{"compound": "Na3V3O8", "space_group": "C2/m, no. 12", "method": "r2SCAN+U", "distance to the convex hull [meV/atom]": 8, "density ρ [g/cm³]": 3.30}
{"compound": "CsLiO", "space_group": "Cmce, no. 64", "method": "r2SCAN+rVV10", "distance to the convex hull [meV/atom]": 25, "E_coh [eV per atom]": 3.32, "density ρ [g/cm³]": 4.46}
{"compound": "SrFe2(PO4)2", "space_group": "P2_1/c, no. 14", "method": "r2SCAN+U", "distance to the convex hull [meV/atom]": 0.0, "density ρ [g/cm³]": 4.03}
{"compound": "Tl4Sb2S5", "space_group": "Cm", "method": "r2SCAN+rVV10", "distance to the convex hull [meV/atom]": 43, "E_coh [eV per atom]": 3.14, "density ρ [g/cm³]": 6.53, "formation energy per atom including spin-orbit coupling [eV per atom]": -0.326}
{"compound": "C6H6N4O2", "space_group": "P-1", "method": "r2SCAN+rVV10", "distance to the convex hull [meV/atom]": 176, "E_coh [eV per atom]": 5.01, "density ρ [g/cm³]": 1.73}
{"compound": "Rb3Zr2P5S18", "space_group": "Cc, no. 9", "method": "r2SCAN+rVV10", "distance to the convex hull [meV/atom]": 0.0, "E_coh [eV per atom]": 4.05, "density ρ [g/cm³]": 2.56}
{"compound": "KSr2AcSe4", "space_group": "P2/m, no. 10", "method": "r2SCAN+rVV10", "distance to the convex hull [meV/atom]": 38, "E_coh [eV per atom]": 4.64, "density ρ [g/cm³]": 4.97, "formation energy per atom including spin-orbit coupling [eV per atom]": -2.202}
{"compound": "YSb3O9", "space_group": "Cmcm, no. 63", "method": "r2SCAN", "distance to the convex hull [meV/atom]": 26, "E_coh [eV per atom]": 4.84, "density ρ [g/cm³]": 6.03, "formation energy per atom including spin-orbit coupling [eV per atom]": -1.957}
{"compound": "Cu2CdSnSe2S2", "space_group": "Fmm2, no. 42", "method": "r2SCAN", "distance to the convex hull [meV/atom]": 20, "E_coh [eV per atom]": 3.37, "density ρ [g/cm³]": 5.28, "formation energy per atom including spin-orbit coupling [eV per atom]": -0.482}
{"compound": "Ba2As2S5", "space_group": "Pca2_1, no. 29", "method": "r2SCAN+rVV10", "distance to the convex hull [meV/atom]": 0.0, "E_coh [eV per atom]": 4.19, "density ρ [g/cm³]": 4.08}
{"compound": "C15H12FN3O2", "space_group": "P-1, no. 2", "method": "r2SCAN+rVV10", "distance to the convex hull [meV/atom]": 256, "E_coh [eV per atom]": 5.17, "density ρ [g/cm³]": 1.48}
{"compound": "PtRhF6", "space_group": "P-1, no. 2", "method": "r2SCAN", "distance to the convex hull [meV/atom]": 36, "E_coh [eV per atom]": 3.59, "density ρ [g/cm³]": 6.88, "formation energy per atom including spin-orbit coupling [eV per atom]": -1.556}